When PtNiCuRu (Pmmm) is calculated with HSEsol (remark: doubtful: the cell and its end members may not have kept one structure), the enthalpy of mixing ΔH_mix from the P4/mmm end members PtNiCu2 and PtNiRu2 is 182.7 meV/atom.